[HSE06 hybrid DFT] Sr3Lu2O5Te [P4/mmm], on the lattice of Sr3Sc2O5Te: calculated direct gap Eg,dir = 3.213 eV, median optical transition energy = 8.100 eV
[HSE06 hybrid DFT] Hf0.633Ti0.367S3 [P21/m], random alloy: Ec(k ≈ (0.2, 0, −0.05)) − E_VBM = 1.81 eV, energy gap to the conduction band edge at the zone-boundary point k = (0.5, 0, −0.5) = 2.01 eV, energy gap to the conduction band edge at the zone-boundary point k = (0.5, 0, 0) = 2.04 eV
[HSE06+SOC] α-lithium oxide, n-type carriers: Seebeck coefficient α for a doping density of 1e+18/cm³ at 300 K = -504 μV K⁻¹, Seebeck coefficient α for a doping density of 1e+19/cm³ at 300 K = -308 μV K⁻¹, Seebeck coefficient α for a doping density of 1e+20/cm³ at 300 K = -131 μV K⁻¹, Seebeck coefficient α for a doping density of 1e+21/cm³ at 300 K = -33 μV K⁻¹
[r2SCAN+rVV10] orthorhombic PtGe2(010)/tetragonal Pb2ZrTiO6(110) [perovskite (100)]: closest atomic contact across the interface = 1.89 angstrom, potential step due to the interface dipole = 1.82 eV